Computed values

At the WC level, CdPdRhZn (F-43m) shows a volume of the conventional unit cell of 239.8 Å³, a number of atoms in the cell of 16 and a volume per atom of 14.99 Å³.

At the PBE level, Ag2Sc (I4/mmm) shows a volume of the conventional unit cell (Z = 2) of 114.2 Å³.